Simulation summary

compound; symmetry; functional; smallest centre-to-centre separation of a waveguide pair at λ = 532 nm [nm]
LiN3Si2; Cmc21, #36; MPB, on r2SCAN with the gap of HSE06; 994